First-principles data

| compound | space group | system | method | remark | result | experiment |
|---|---|---|---|---|---|---|
| Cs3KMg2F9 | P-3m1 | - | r²SCAN | - | energy above hull 51 meV/atom; cohesive energy 4.06 eV/atom; states at Fermi level 0.79 per eV per atom; unenhanced Sommerfeld coefficient 28.1 mJ/(mol K²); density 4.29 g/cm³ | - |
| monoclinic Mg2Pt2Ga | C2/c | - | r²SCAN | - | energy above hull 30 meV/atom; cohesive energy 4.33 eV/atom; states at Fermi level 0.23 per eV per atom; unenhanced Sommerfeld coefficient 2.70 mJ/(mol K²); density 9.64 g/cm³; formation energy with spin-orbit coupling -0.781 eV/atom | - |
| rhombohedral CaYbSbI | R3m | - | r2SCAN+rVV10 | - | energy above hull 52 meV/atom; cohesive energy 3.60 eV/atom; states at Fermi level 0.30 per eV per atom; unenhanced Sommerfeld coefficient 2.84 mJ/(mol K²); density 5.80 g/cm³; formation energy with spin-orbit coupling -1.395 eV/atom | - |
| cubic NbV4Co | F-43m | - | PBEsol+DMFT | - | electronic heat capacity coefficient γ 25.674 mJ/(mol K²) | - |
| tetragonal La2YIn3 | P4/mmm | - | r²SCAN | - | energy above hull 18 meV/atom; cohesive energy 3.83 eV/atom; states at Fermi level 0.47 per eV per atom; unenhanced Sommerfeld coefficient 6.60 mJ/(mol K²); density 6.69 g/cm³ | - |
| VSn2Se6 | C2/m | +2% uniaxial strain along [010] | PBEsol+DMFT | - | electronic heat capacity coefficient γ 32.796 mJ/(mol K²) | - |
| Mg2NiGaO6 | R3 | +1% biaxial strain in the (0001) plane | PBEsol+DMFT | - | electronic heat capacity coefficient γ 7.91 mJ/(mol K²) | - |
| La2Cu3Ga5 | P-4m2 | - | r²SCAN | - | energy above hull 74 meV/atom; cohesive energy 3.86 eV/atom; states at Fermi level 0.38 per eV per atom; unenhanced Sommerfeld coefficient 9.0 mJ/(mol K²); density 7.19 g/cm³ | - |
| monoclinic NaCrF4 | P21/c | - | r2SCAN+U | - | isochoric heat capacity (50 K) 21.0 J/(mol K); isochoric heat capacity (100 K) 58.2 J/(mol K); isochoric heat capacity (200 K) 103.2 J/(mol K); isochoric heat capacity (298 K) 123.6 J/(mol K); isochoric heat capacity (600 K) 142.2 J/(mol K); isochoric heat capacity (1000 K) 147.0 J/(mol K) | - |
| Sr2NCl | R-3m | - | r²SCAN | - | vibrational entropy (50 K) 12.0 J/(mol K); vibrational entropy (100 K) 42.8 J/(mol K); vibrational entropy (200 K) 94.0 J/(mol K); vibrational entropy (298 K) 129.6 J/(mol K); vibrational entropy (600 K) 196.4 J/(mol K); vibrational entropy (1000 K) 246.8 J/(mol K) | - |
| tetragonal TaNb2Fe | I4/mmm | - | r²SCAN | - | energy above hull 77 meV/atom; cohesive energy 6.34 eV/atom; states at Fermi level 0.71 per eV per atom; unenhanced Sommerfeld coefficient 6.72 mJ/(mol K²); density 10.73 g/cm³; formation energy with spin-orbit coupling 0.027 eV/atom | - |
| monoclinic Sr3ZnSn3 | C2/m | - | r²SCAN | - | energy above hull 32 meV/atom; cohesive energy 3.06 eV/atom; states at Fermi level 0.17 per eV per atom; unenhanced Sommerfeld coefficient 2.87 mJ/(mol K²); density 5.20 g/cm³; formation energy with spin-orbit coupling -0.689 eV/atom | - |
| cubic CaRhPdIn | F-43m | - | r²SCAN | - | energy above hull 70 meV/atom; cohesive energy 4.09 eV/atom; states at Fermi level 0.55 per eV per atom; unenhanced Sommerfeld coefficient 5.16 mJ/(mol K²); density 8.30 g/cm³ | - |
| TbZnSn2 | P4/nmm | - | r²SCAN | 4f levels left out | energy above hull 27 meV/atom; states at Fermi level 0.38 per eV per atom; unenhanced Sommerfeld coefficient 3.64 mJ/(mol K²); density 8.26 g/cm³; formation energy with spin-orbit coupling -0.499 eV/atom | - |
| orthorhombic VRh2 | Pnma | - | r²SCAN | - | energy above hull 8 meV/atom; cohesive energy 5.61 eV/atom; states at Fermi level 0.80 per eV per atom; unenhanced Sommerfeld coefficient 5.61 mJ/(mol K²); density 10.44 g/cm³ | - |
| orthorhombic TiWAl | Cmcm | - | PBEsol+DMFT | - | electronic heat capacity coefficient γ 4.869 mJ/(mol K²) | - |
| hexagonal CoNi2InSb | P-6m2 | (11-20) surface, 6.2-Å-thick slab | PBEsol+DMFT | - | electronic heat capacity coefficient γ 24.235 mJ/(mol K²) | - |
| Ti6InSb | Pm-3 | - | r²SCAN | - | energy above hull 1 meV/atom; cohesive energy 4.45 eV/atom; states at Fermi level 0.67 per eV per atom; unenhanced Sommerfeld coefficient 12.64 mJ/(mol K²); density 5.96 g/cm³; formation energy with spin-orbit coupling -0.319 eV/atom | - |
| orthorhombic Ta3Ru4Ge | Pmmm | - | r²SCAN | - | energy above hull 85 meV/atom; cohesive energy 6.97 eV/atom; states at Fermi level 0.66 per eV per atom; unenhanced Sommerfeld coefficient 12.48 mJ/(mol K²); density 13.91 g/cm³; formation energy with spin-orbit coupling -0.361 eV/atom | - |
| tetragonal Mg2Rh | I4/mmm | - | r²SCAN | - | heat capacity at constant pressure at 300 K 69.6 J/(mol K); specific heat at 300 K 0.459 J/(g K); electrons part of heat capacity 0.6 J/(mol K) | - |
| zinc-blende gallium(III) antimonide (GaSb) | - | external pressure of 3 GPa | PBEsol | - | mean linear thermal expansion coefficient at 300 K 3.913 10⁻⁶/K; mean Grüneisen parameter at 300 K 0.536; heat capacity at constant pressure at 300 K 47.36 J/(mol K); entropy at 298.15 K 75.90 J/(mol K) | GaSb (F-43m) at ambient pressure: Grüneisen parameter 0.75 (high-temperature value, thermal expansion), heat capacity 47.8 J/(mol K) (300 K, listed as cv), standard entropy 18.18 cal/(mol K) (298.15 K); GaSb (zincblende, F-43m) at ambient pressure: linear thermal expansion coefficient 6.9 10⁻⁶/K (300 K) |
| La2MgAu3Ga4 | P-4m2 | - | r²SCAN | - | energy above hull 35 meV/atom; cohesive energy 3.84 eV/atom; states at Fermi level 0.43 per eV per atom; unenhanced Sommerfeld coefficient 10.2 mJ/(mol K²); density 9.22 g/cm³; formation energy with spin-orbit coupling -0.748 eV/atom | - |
| Mg2In2SeS4 | P-3m1 | - | r2SCAN+rVV10 | - | isochoric heat capacity (50 K) 58.5 J/(mol K); isochoric heat capacity (100 K) 123.3 J/(mol K); isochoric heat capacity (200 K) 185.4 J/(mol K); isochoric heat capacity (298 K) 205.2 J/(mol K); isochoric heat capacity (600 K) 219.6 J/(mol K); isochoric heat capacity (1000 K) 222.3 J/(mol K) | - |
| hexagonal Y2Ru12Si7 | P-6 | - | r²SCAN | - | energy above hull 40 meV/atom; cohesive energy 6.16 eV/atom; states at Fermi level 0.90 per eV per atom; unenhanced Sommerfeld coefficient 44.5 mJ/(mol K²); density 8.53 g/cm³ | - |